formula	space group	method	reflectance (450 nm) [%]	reflectance (550 nm) [%]	reflectance (633 nm) [%]	reflectance (650 nm) [%]
Ca3Au4Sn4	Immm	DFT-r2SCAN	55	55	58	59
Ho$_2$Al	No. 62	DFT-r2SCAN	48	52	52	53
Mg2TaIr3	Cmmm	DFT-r2SCAN	47	48	51	51
Ca$_2$YRh$_4$Sb$_3$	No. 115	DFT-r2SCAN	43	43	50	50
Mg$_2$RhGeSi	No. 12	DFT-r2SCAN	49	44	49	50
PtCuSi	F-43m	DFT-r2SCAN	58	78	90	91
Sc$_2$RhAu	No. 123	DFT-r2SCAN	29	38	47	50
SrScAs	No. 139	r2SCAN+rVV10	35	29	21	21
MgIrPdZn	Pmmm	DFT-r2SCAN	57	58	62	63
ScHfZnGa	No. 216	DFT-r2SCAN	50	56	58	59
Ca$_2$Cu$_2$In	No. 71	DFT-r2SCAN	59	68	72	71
Hf$_4$ZnAl	No. 12	DFT-r2SCAN	58	55	55	55
Ba$_3$Zn$_2$Sn$_3$	No. 63	DFT-r2SCAN	40	46	48	49
Mg$_5$Cu	No. 123	DFT-r2SCAN	89	89	88	88
ZrGe	No. 63	DFT-r2SCAN	46	50	50	51
YMg$_9$Ag$_3$	No. 12	DFT-r2SCAN	67	66	66	66
Sc$_4$As$_3$S	No. 65	DFT-r2SCAN	38	37	35	34
GdPdCd	No. 189	DFT-r2SCAN	43	54	57	57
Hf$_4$Ni$_2$Al$_5$	No. 10	DFT-r2SCAN	55	54	55	55
Mg$_4$In$_2$Ga$_5$	No. 10	DFT-r2SCAN	81	87	88	88
ZrNiCu	No. 63	DFT-r2SCAN	54	53	53	53
U$_2$RhC$_2$	No. 139	DFT-r2SCAN	50	49	51	52
Hf6RuRh5	Cmmm	DFT-r2SCAN	34	34	50	53
YNiBi	P63mc	DFT-r2SCAN	44	49	53	53